Simulation summary

compound  space group  theory  unit cell volume (28 atoms) [Å³]
Li4Ni3Ti5O16  P2/m  r2SCAN+U  287.3